First-principles data

According to r²SCAN, Er3CuGeS7 (space group P63) (remark: 4f levels left out) has a pressure coefficient of the band gap dE_g/dP of 29.9 meV/GPa, a computed band gap volume deformation potential of -1.93 eV, a computed change in the smallest direct energy gap per unit volumetric strain of -1.93 eV and an incompressibility K of 64.5 GPa. At the r²SCAN level, rhombohedral Mg₃MoO₆ (space group R3̄) shows a pressure coefficient of the band gap dE_g/dP of 12.4 meV/GPa, a computed band gap volume deformation potential of -1.81 eV, a computed change in the smallest direct energy gap per unit volumetric strain of -2.07 eV and an incompressibility K of 145 GPa. According to r²SCAN+rVV10, YAg5Te4 (space group Immm) has a pressure coefficient of the band gap dE_g/dP of 4.9 meV/GPa, a computed band gap volume deformation potential of -0.26 eV, a computed change in the smallest direct energy gap per unit volumetric strain of -0.26 eV and an incompressibility K of 52.9 GPa. According to r²SCAN, AlN (space group P42/mnm) has a pressure coefficient of the band gap dE_g/dP of 34.9 meV/GPa, a computed band gap volume deformation potential of -6.87 eV, a computed change in the smallest direct energy gap per unit volumetric strain of -6.89 eV and an incompressibility K of 197 GPa. Measurements on AlN (wurtzite, P63mc) find a pressure slope of the gap of 49 meV/GPa and a bulk modulus of 210 GPa (derived from measured elastic constants). According to r²SCAN+U, tetragonal MnSnGeO₆ (space group P4₂nm) has a pressure coefficient of the band gap dE_g/dP of 35.5 meV/GPa, a computed band gap volume deformation potential of -8.11 eV, a computed change in the smallest direct energy gap per unit volumetric strain of -8.29 eV, a volume scaling exponent of the magnetic moment of 0.55 and an incompressibility K of 228 GPa. According to r²SCAN, trigonal SrZrTeO₆ (space group P312) has a pressure coefficient of the band gap dE_g/dP of 25.7 meV/GPa, a computed band gap volume deformation potential of -2.13 eV, a computed change in the smallest direct energy gap per unit volumetric strain of -1.42 eV and an incompressibility K of 83.0 GPa. At the r²SCAN level, tetragonal K₂OsO₂Cl₄ (space group I4/mmm) shows a pressure coefficient of the band gap dE_g/dP of -66.2 meV/GPa, a computed band gap volume deformation potential of 0.96 eV, a computed change in the smallest direct energy gap per unit volumetric strain of 0.96 eV and an incompressibility K of 14.5 GPa. According to r²SCAN+rVV10, monoclinic C₈H₁₁N₃O₄ (space group P2₁) has a pressure coefficient of the band gap dE_g/dP of -116 meV/GPa, a computed band gap volume deformation potential of 2.48 eV, a computed change in the smallest direct energy gap per unit volumetric strain of 0.45 eV and an incompressibility K of 21.5 GPa.